| Compound | Symmetry | Theory | Magnetic moment per formula unit [μB] |
|---|---|---|---|
| trigonal LiCaZnO2F | No. 156 | HSE | 0.00 |